Simulation summary

* Sc2Fe2In in C2/m: r²SCAN cell volume (Z = 2) 176.8 Å³
* Mg2AuZn3 in Fmmm: r²SCAN volume of the conventional unit cell (48 atoms) 803.5 Å³
* TiNbSr2O6 in P4/mmm: GGA-PBEsol unit-cell volume (10 atoms) 124.3 Å³
* CuAg2AsS4 in Ama2: r²SCAN volume of the unit cell 662.6 Å³, number of formula units Z 4